Computed values

NiAs-type magnesium telluride [#194], (0001) biaxial strain, ε = +1.5%
functional: r2SCAN+D3(BJ)-ATM
static dielectric constant κ: 18.5
measured: unstrained MgTe (β, wurtzite, P63mc): static permittivity = 6.1

Cs2Te3 [Cmc21]
functional: HSEsol
static dielectric constant κ: 9.5

ScPaSe4 [R-3m]
functional: r2SCANh
static dielectric constant κ: 36.5

triclinic MnInF3 [#2]
functional: r2SCAN+U+rVV10 and HSE06
static dielectric constant κ: 13.3

cubic ruthenium diselenide (RuSe2) [#205]
functional: r2SCAN
static dielectric constant κ: 20.8

AgZnVO4 [I-4]
functional: r2SCAN
static dielectric constant κ: 8.0

rhombohedral Ba4MgSe5 [#166]
functional: PBEsol
static dielectric constant κ: 16.2

rhombohedral ZnNi2WO6 [#146]
functional: r2SCAN+U and HSE06
static dielectric constant κ: 18.9

monoclinic In2GaAlTe4 [#5]
functional: r2SCAN and r2SCAN+rVV10
static dielectric constant κ: 23.6

monoclinic Li2Ga2Se3Te [#5], (010) biaxial strain, ε = -1%
functional: r2SCAN
static dielectric constant κ: 8.4

phenacite-type lithium molybdate
functional: LDA
static dielectric constant κ: 5.5
measured: static permittivity = 5.61 (rhombohedral, ceramic, microwave frequency, 95.7% dense, cold sintered)

BaLa2ZnS5 [I4/mcm]
functional: r2SCAN
static dielectric constant κ: 21.1

ilmenite cadmium metastannate, +1.5% uniaxial deformation along [11-20], cell otherwise fixed
functional: r2SCAN
static dielectric constant κ: 12.1

monoclinic InSb3S6 [#11]
functional: r2SCAN and r2SCAN+rVV10
static dielectric constant κ: 25.2

tetragonal MgHgTe2 [#122]
functional: N12
remark: doubtful
static dielectric constant κ: 14.1

monoclinic RbCdIrBr4Cl2 [#5], (100) biaxial strain, ε = +2.4%
functional: PBEsol
static dielectric constant κ: 7.1